First-principles data

α-Sn (space group Fd-3m) by WC => unit cell volume (8 atoms) 283.9 Å³
TiTaO4 (space group Pnc2, no. 30) by SevenNet-0 (machine-learned potential) => unit cell volume 136.4 Å³, number of atoms in the cell 12
Sc2SnO5 (space group Cmcm, no. 63) by PET-MAD-S 1.6 (machine-learned potential) => unit cell volume 428.2 Å³, number of atoms in the cell 32
MnNbI4Cl2 (space group C2, no. 5) by r²SCAN+U+rVV10 => unit cell volume 536.0 Å³, number of atoms in the cell 16
ZnHfSiO4F2 (space group Pna21, no. 33) by r²SCAN => unit cell volume 426.2 Å³, number of atoms in the cell 36
Hf3ZrSe8 (space group C2/m) by SevenNet-0+D3(BJ) (machine-learned potential) => unit cell volume 579.6 Å³, number of formula units Z 2
SrBr2 (space group C2/m) by r²SCAN => unit cell volume (Z = 6) 660.2 Å³
GeC3Si4O16 (space group C2, no. 5) by MACE-MPA-0 (machine-learned potential) => unit cell volume (Z = 2) 569.1 Å³
Fe2Co2Pd (space group I4mm, no. 107) by PET-OMat-S (machine-learned potential) => unit cell volume 123.2 Å³, number of formula units Z 2
Au2CuSn (space group Pmm2, no. 25) by vdW-DF-cx => unit cell volume 140.9 Å³, number of formula units Z 2
Sr4Cu3Zn (space group Pmm2, no. 25) by r²SCAN => unit cell volume 232.6 Å³, number of atoms in the cell 8
KAg2SbS4 (space group I-42m) by AM05 => unit cell volume (Z = 2) 406.6 Å³
Mo2Mn3Al (space group P63/mmc, no. 194) by r²SCAN => unit cell volume (Z = 2) 165.6 Å³, volume per atom 13.80 Å³
RhPtAl2 (space group P4/mmm, no. 123) by GGA-PBEsol => unit cell volume (4 atoms) 54.84 Å³
TlI3 (thallium triiodide) (space group Pnma, no. 62) by SevenNet-l3i5 (machine-learned potential) => unit cell volume 704.1 Å³, number of formula units Z 4
In2GaAl2N5 (space group R3m) by PET-OMat-S (machine-learned potential) => unit cell volume (hexagonal axes, 30 atoms) 388.5 Å³, volume per atom 12.95 Å³